Within r2SCAN+U, La4Co3O9 (space group Pnma) is found to have a total magnetic moment per formula unit of 0.00 μB.
Within r2SCAN+U, huntite-type lanthanum ferroborate is found to have a total magnetic moment per formula unit of 0.00 μB.
RhCoNi2Cu2 (space group Cm) was studied in DFT-PBEsol (remark: another spin order may be lower), where its total magnetic moment per formula unit equals 3.11 μB.
GdCrReB6 (space group Imm2) was studied in DFT-r2SCAN, where its total magnetic moment per formula unit equals 6.61 μB.
Ce4B7C9 (space group Pmm2) was studied in DFT-r2SCAN, where its total magnetic moment per formula unit equals 0.00 μB.
Within DFT-r2SCAN, CaEu2Ag2 (space group P4/mbm) is found to have a total magnetic moment per formula unit of 0.00 μB.
Within rev-vdW-DF2, lithium tetrahydroborate (LiBH4) (space group P213) is found to have a total magnetic moment per formula unit of 0.00 μB.
K2CoO3 (space group Cmcm) was studied in DFT-HSE06, where its total magnetic moment per formula unit equals 0.00 μB.
Within r2SCAN+rVV10, Si6ICl2 (space group C2/m) is found to have a total magnetic moment per formula unit of 0.00 μB.
Within DFT-r2SCAN, Gd4IrAu3 (space group Im-3m) is found to have a total magnetic moment per formula unit of 0.00 μB.
RbVMo2O8 (space group P-3m1) was studied in r2SCAN+U, where its total magnetic moment per formula unit equals 0.00 μB.
Within r2SCAN+rVV10, Na2AuAs (space group Cmcm) is found to have a total magnetic moment per formula unit of 0.00 μB.
NiSc2Se5 (space group P-6m2) was studied in r2SCAN+rVV10, where its total magnetic moment per formula unit equals 0.00 μB.
Within DFT-r2SCAN, MgZr2S3 (space group P-3m1) is found to have a total magnetic moment per formula unit of 0.00 μB.
Heusler Ni2TiIn was studied in BEEF-vdW, where its total magnetic moment per formula unit equals 0.00 μB.
Within DFT-r2SCAN, Fe2Co5Ni (space group I4/mmm) is found to have a total magnetic moment per formula unit of 15.05 μB.
Within r2SCAN+rVV10, Tl3(SO4)F (space group P-43m) is found to have a total magnetic moment per formula unit of 0.00 μB.
LaNi2Rh3 (space group P6/mmm) was studied in DFT-r2SCAN, where its total magnetic moment per formula unit equals 0.00 μB.
Within r2SCAN+rVV10, NaGaTeS (space group Cc) is found to have a total magnetic moment per formula unit of 0.00 μB.
NaRu2As2 (space group I4/mmm) was studied in DFT-r2SCAN, where its total magnetic moment per formula unit equals 0.00 μB.
Within r2SCAN+U, Ni2PdO4 (space group Cmmm) is found to have a total magnetic moment per formula unit of 0.00 μB.
Co7Ge2 (space group C2/m) was studied in DFT-r2SCAN, where its total magnetic moment per formula unit equals 10.84 μB.
Within WC, FeRhPdGa (space group F-43m) (remark: another spin order may be lower) is found to have a total magnetic moment per formula unit of 3.45 μB.
Sm2(OH)3F3 (space group Pm) was studied in vdW-DF-cx (remark: 4f moments left out), where its total magnetic moment per formula unit equals 0.00 μB.